DFT results

formula, symmetry, theory, unit cell volume [Å³], number of formula units Z
orthorhombic RbHg2, Imma, DFT (r2SCAN), 416.5, 4